| Crystal | Space group | Method | Result |
|---|---|---|---|
| PbHgSTe | Pmm2 | DFT (LDA) | cell volume V (Z = 2) 266.7 Å³ |
| CaMgAu2Al | F222 | PET-OMat-S (machine-learned potential) | cell volume V (Z = 4) 434.3 Å³ |
| Sn2Ge5C | Cmm2 | PET-OMat-S (machine-learned potential) | cell volume V (Z = 2) 372.7 Å³ |
| Mg2CdSc6In3 | C2/m | DFT (r2SCAN) | cell volume V 535.7 Å³; number of formula units Z 2 |
| Zr3Po3Cl14 | P2 | HSE06+D3 | cell volume V 570.2 Å³; number of formula units Z 1; volume per atom 28.51 Å³ |
| Ca2LaH7 | Imm2 | r2SCANh | cell volume V (20 atoms) 247.6 Å³ |
| LaNbSe4 | I41/a | MACE-MPA-0 (machine-learned potential) | cell volume V (24 atoms) 692.9 Å³; volume per atom 28.87 Å³ |
| In5Al7O18 | P2221 | hybrid DFT (HSE06) | cell volume V 628.2 Å³; number of atoms in the cell 60 |
| C | Fd-3m | CHGNet 0.3.0 (machine-learned potential) | cell volume V 45.60 Å³; number of atoms in the cell 8; volume per atom 5.700 Å³ |
| Ge3Si | P3m1 | DFT-PBE | cell volume V (4 atoms) 91.81 Å³ |
| KTcCuH9 | Amm2 | DFT-PBE | cell volume V 274.6 Å³; number of atoms in the cell 24 |
| B1 caesium fluoride | - | LAK | cell volume V (Z = 4) 216.9 Å³ |
| Ti3Ge5As | C2 | hybrid DFT (HSE06) | cell volume V 280.3 Å³; number of atoms in the cell 18; volume per atom 15.57 Å³ |
| InSc2N3 | I-4m2 | DFT (r2SCAN) | cell volume V (12 atoms) 178.7 Å³; volume per atom 14.90 Å³ |
| ScAl2F9 | P-3m1 | DFT-PBEsol | cell volume V (12 atoms) 157.8 Å³ |
| LaAs5O9 | Cm | r2SCAN+rVV10 | cell volume V (Z = 2) 490.8 Å³ |
| Mn3Pt4 | I4/mmm | DFT-PBE | cell volume V (Z = 2) 206.2 Å³ |
| tetragonal BaO2 | I4/mmm | DFT (LDA) | cell volume V (Z = 2) 93.11 Å³ |
| Lu2NiZnSi2 | Pmm2 | PET-OMat-S (machine-learned potential) | cell volume V (Z = 1) 107.4 Å³ |
| Y2Cr3Sn5 | Ibam | DFT (r2SCAN) | cell volume V (Z = 4) 916.8 Å³ |
| HfSiO4 | I-4m2 | MACE-MPA-0 (machine-learned potential) | cell volume V 137.7 Å³; number of formula units Z 2 |
| magnesium tin nitride | P3m1 | DFT (r2SCAN) | cell volume V (4 atoms) 56.10 Å³ |
| MgNi2Ti2O8 | Cmce | PBE+U | cell volume V (52 atoms) 584.0 Å³ |
| GeSi5N8 | I-4 | PET-OMAD-S+D3(BJ) (machine-learned potential) | cell volume V 272.9 Å³; number of formula units Z 2; volume per atom 9.747 Å³ |